Computed values

With HSE06 + spin-orbit coupling, we obtain for ordered Hg<sub>0.5</sub>Cd<sub>0.5</sub>Te (P-4m2, no. 115) a undoped conductivity over relaxation time (a, 300 K) of 0.00020 ×10¹⁸ per Ω m s, a undoped conductivity over relaxation time (a, 600 K) of 0.039 ×10¹⁸ per Ω m s, a undoped conductivity over relaxation time (a, 900 K) of 0.27 ×10¹⁸ per Ω m s, a undoped conductivity over relaxation time (c, 300 K) of 0.00019 ×10¹⁸ per Ω m s, a undoped conductivity over relaxation time (c, 600 K) of 0.037 ×10¹⁸ per Ω m s and a undoped conductivity over relaxation time (c, 900 K) of 0.26 ×10¹⁸ per Ω m s.
Calculations on Ga<sub>3</sub>Ge<sub>2</sub>RhY<sub>3</sub> (P-62m, no. 189) with r²SCAN yield an elastic constant (C11) of 154 GPa, an elastic constant (C12) of 56.0 GPa, an elastic constant (C13) of 63.7 GPa, an elastic constant (C33) of 196 GPa and an elastic constant (C44) of 87.7 GPa.
Calculations on BeMnTe<sub>3</sub>Tl (Cmcm, no. 63) with r2SCAN+rVV10 yield a plasma frequency of 2.14 eV, a rms Fermi velocity of 3.60 ×10⁵ m/s, a resistivity times mean free path of 43.3 ×10⁻¹⁶ Ω m², a lowest plasma frequency of 1.73 eV, a highest plasma frequency of 2.38 eV and a resistivity times mean free path along best axis of 33.5 ×10⁻¹⁶ Ω m².
Calculations on In<sub>3</sub>Pd<sub>5</sub> (Pbam, no. 55) with r²SCAN yield a states at the Fermi level of 0.41 per eV per atom.
Calculations on Ca8Mg (I4/mmm) with r²SCAN yield a permittivity at 633 nm (ε1) of -9.8 and a permittivity at 633 nm (ε2) of 4.5.
With r²SCAN, we obtain for PdV4Se8 (F-43m) a field gradient Vzz (Pd) of 0.00 ×10²¹ V/m² and a field gradient Vzz (V) of 0.01 ×10²¹ V/m².
Calculations on AsPd<sub>2</sub>SbSr (I4/mmm, no. 139) with r²SCAN yield a field gradient's asymmetry (As) of 0.00, a quadrupole coupling size (As) of 85.0 MHz and a highest NQR line (As) of 42.5 MHz.
With r²SCAN, we obtain for F<sub>6</sub>InZn (R-3, no. 148) (remark: without LO-TO splitting) a top optical phonon of 547 cm-1.